Simulation summary

We ran r2SCAN+rVV10 with HSE06 band edges on a vacancy on the tellurium sublattice in AlCdCuTe3 in Cm, monoclinic (Wyckoff site 2a, x = 0.83, y = 0, z = 0.61) (remark: further charges may be stable) and found that its E(0/-2) - E_VBM is 1.04 eV and its E_CBM - E(0/-2) is 0.47 eV.